{"formula": "Rb2LiPO4", "sg": "Cmc21", "xc": "DFT (r2SCAN)", "bulk modulus [GPa]": 40}
{"formula": "NaAuGe", "sg": "Imm2, #44", "xc": "DFT (r2SCAN)", "bulk modulus [GPa]": 61}